First-principles data

* monoclinic KFePd3O8 [Cm]: r2SCAN electron mass parallel to the c-axis 2.3 m_0, effective electron mass in the b direction 5.8 m_0
* GdScO3(110) [Pnma]/HfSe2(0001) [P-3m1] heterojunction: r2SCAN+rVV10 with HSE06 band edges (remark: 4f levels left out) valence band step from HfSe2 to GdScO3 -0.26 eV, conduction band step from HfSe2 to GdScO3 5.02 eV
* perovskite LuGaO3 [Pnma]: r2SCAN shifted to the HSE06 gap RI at 589 nm (along a) 2.03, refractive index at 589 nm for light polarized along b 2.00, refractive index along the c axis at 589 nm 2.03
* orthorhombic Co3IrAl3Ga [Pmmm]: PBEsol+DMFT maximum long-time d-shell magnetic moment in the paramagnetic phase 0.233 μB, largest unscreened (instantaneous) d-shell local moment 1.350 μB, quasiparticle mass renormalisation 1.448
* orthorhombic NaAg2Br4 [Imma]: r2SCAN+rVV10 ε_2^inter(3 eV) 0.43, ε_2^inter(5 eV) 2.8
* orthorhombic thallium tetrafluoroberyllate [Pnma]: r2SCAN vibrational free energy F_vib at T = 50 K 45 meV atom⁻¹, vibrational free energy F_vib at T = 100 K 38 meV atom⁻¹, vibrational free energy F_vib at T = 200 K 13 meV atom⁻¹, vibrational free energy F_vib at T = 298 K -22 meV atom⁻¹, vibrational free energy F_vib at T = 600 K -166 meV atom⁻¹, vibrational free energy F_vib at T = 1000 K -414 meV atom⁻¹
* C6H6NO8PrS [P-1]: r2SCAN+rVV10 average atomic basin volume of nitrogen from Bader analysis 8.7 Å³, average atomic basin volume of hydrogen from Bader analysis 4.3 Å³, average atomic basin volume of praseodymium from Bader analysis 16.3 Å³, average atomic basin volume of carbon from Bader analysis 9.1 Å³, average atomic basin volume of oxygen from Bader analysis 15.2 Å³, average atomic basin volume of sulfur from Bader analysis 3.5 Å³
* tetragonal SrCd4O5 [I4/m]: r2SCAN shifted to the HSE06 gap computed absorption onset relative to the band gap 1.05 eV, absorption threshold for vertical transitions at α = 10 μm⁻¹ 3.22 eV, linear absorption coefficient (direct transitions, 589 nm) 0.00 per μm, maximum theoretical PV efficiency for a 0.5-micrometer-thick absorber (direct absorption only) 6.7 %
* orthorhombic RbTaWO6 [Imma]: r2SCAN + SOC valence-band spin splitting 0.00 meV, α (VB spin splitting) 0.00 eV Å, conduction-band spin splitting 0.00 meV, linear spin-splitting coefficient of the conduction band 0.00 eV Å
* tetragonal VIr5Al4 [P4/mmm]: r2SCAN electric field gradient V_zz at V 0.99 ×10²¹ V/m², V-site field-gradient asymmetry parameter 0.09, size of the V NMR quadrupolar coupling C_Q 1.25 MHz, frequency of the uppermost V NQR line 0.267 MHz
* orthorhombic Mg4CoSn [Immm]: r2SCAN average QTAIM charge of Mg 1.44 e, average QTAIM charge of Co -2.87 e, average QTAIM charge of Sn -2.90 e
* trigonal Hf2Se3S [P-3m1]: HSE06 + SOC undoped Seebeck coefficient at 600 K 173 μV/K, undoped Seebeck coefficient at 900 K 88 μV/K
* Ba2Zn2SnAs4 [C2/m]: r2SCAN+rVV10 absorptance averaged over the solar spectrum in the opaque limit 54 %, light transmittance τ_v of a 10 nm layer 33 %, spectral width of the indefinite-permittivity range 0.00 eV, mean imaginary part of the interband dielectric function from 800 to 2500 nm 18
* orthorhombic TmPS [Pnma]: r2SCAN bulk modulus B_0 91 GPa
* triclinic C13H14BrNO3S [P-1]: r2SCAN+rVV10 ΔE(VB1–VB2) 0.00 eV
* rhombohedral Fr2KMo3F12 [R-3m]: HSE06 computed band gap E_g 3.27 eV
* triclinic CsTlGeO2Se [P-1]: r2SCAN+rVV10 volume 24.9 Å³ per atom
* cubic Nb3Rh [Pm-3n], at 600 K: r2SCAN (remark: metallic, and in good metals electrons carry most of the heat; by r2SCAN, their part is 23 W/(m K) at 300 K; the lattice part leaves out scattering by electrons, so may be too high) lattice thermal conductivity κ_L 17 W m-1 K-1, lattice contribution to thermal conductivity in the isotopically pure limit 17 W m-1 K-1, lattice contribution to the thermal conductivity with 100 nm grains 12 W m-1 K-1, phononic thermal diffusivity 7.0 mm²/s, volumetric heat capacity at constant volume 2.39 MJ/(m³ K), heat-capacity-weighted anharmonic linewidth (% of frequency) 0.52
* cadmium gallium oxide spinel: r2SCAN magnetic moment per atom 0.00 μ_B/atom
* trigonal Mn6In2O9 [P-31m]: r2SCAN theoretical density 5.87 g/cm³, E_hull (compound itself excluded from the hull) 84 meV atom⁻¹, E_coh 4.74 eV atom⁻¹
* Tb7RhI12 [R-3], O on I's site, site 18f at 0.05 0.18 0.84, in the growth that favours it most: r2SCAN+rVV10 with HSE06 band edges E_form at the VBM (q = -1) 1.37 eV
* orthorhombic zirconium phosphate tungstate [Pbcn], Al replacing Zr: r2SCAN with HSE06 band edges (remark: further charges may be stable) zero-phonon line for electron capture in charge state 0 3.47 eV, relaxation energy for electron capture in charge state 0 1.44 eV, average phonon energy ⟨ħω⟩ for electron trapping at a defect of charge 0 89 meV, Huang–Rhys factor S (lower bound, electron capture, q = 0) 16.3, classical NMP barrier (e⁻ capture, initial charge state 0) 0.71 eV, emission peak energy for radiative electron capture in charge state 0 2.02 eV
* monoclinic Na2Fe(SO4)2·2H2O [P21/c]: r2SCAN+U single-crystal elastic constant C44 18.8 GPa, single-crystal elastic constant C55 34.6 GPa, single-crystal elastic constant C66 14.6 GPa, single-crystal elastic constant C15 -5.9 GPa, single-crystal elastic constant C25 1.0 GPa, single-crystal elastic constant C35 -8.2 GPa
* monoclinic PdRh3Se8 [C2/m]: r2SCAN+rVV10 unscreened Drude ħω_p 4.01 eV, minimum principal-axis bare plasma energy ħω_p,min 3.47 eV, lowest bulk plasmon energy 21.35 eV, absorptance averaged over the solar spectrum in the opaque limit 43 %, light transmittance τ_v of a 10 nm layer 24 %, spectral width of the indefinite-permittivity range 0.00 eV
* amorphous tantalum germanium niobium oxide (Ta0.67Ge0.2Nb0.13O2.4): r2SCAN with HSE06's shift (remark: a learned potential made the glass) computed Tauc optical gap 4.597 eV, refractive index at a wavelength of 633 nm 2.053
* monoclinic dibarium titanate, Ti self-interstitial: r2SCAN with HSE06 band edges zero-phonon line for electron capture in charge state +4 3.32 eV, relaxation energy for electron capture in charge state +4 0.90 eV, average phonon energy ⟨ħω⟩ for electron trapping at a defect of charge +4 67 meV, Huang–Rhys factor S (lower bound, electron capture, q = +4) 13.4, classical NMP barrier (e⁻ capture, initial charge state +4) 1.64 eV, emission peak energy for radiative electron capture in charge state +4 2.43 eV
* AgCuS [Cmcm]: r2SCAN G 16.5 GPa, Young's modulus of elasticity 44.7 GPa, Poisson's ratio ν 0.35, theoretical density 6.14 g/cm³, bulk modulus (K) 44.7 GPa, elastic anisotropy (universal index) 2.1 [observed: density = 6.26 g/cm³ (stromeyerite)]
* cubic ZrFe2Zn20(100) surface [Fd-3m], Zn (out of Fe2Zn2) termination above 4 Zn and, on the other side, Zn termination above Fe2Zn (out of Fe2Zn2) and Zn: r2SCAN mean specific surface energy 1.40 J/m², mean surface stress (f_xx + f_yy)/2 (tension positive) 0.9 N/m
* monoclinic Sc2I3 [C2/m]: r2SCAN+rVV10 number of 3d electrons per scandium atom in filled states 1.8, DOS-weighted average of E − E_VBM over occupied Sc 3d states -1.80 eV, number of 5p electrons per iodine atom in filled states 5.3, DOS-weighted average of E − E_VBM over occupied I 5p states -3.84 eV
* CaWAs3 [C2/m]: PET-OMAD-S (machine-learned potential) bulk modulus B_0 34 GPa
* tetragonal TiTaZn4 [P4/mmm]: PBEsol bulk resistivity at room temperature 11.8 uOhm cm
* monoclinic NaTcO(PO4) [C2/c]: r2SCAN shifted to the HSE06 gap computed absorption onset relative to the band gap 0.05 eV, absorption threshold for vertical transitions at α = 10 μm⁻¹ 3.24 eV, linear absorption coefficient (direct transitions, 589 nm) 0.00 per μm, maximum theoretical PV efficiency for a 0.5-micrometer-thick absorber (direct absorption only) 8.8 %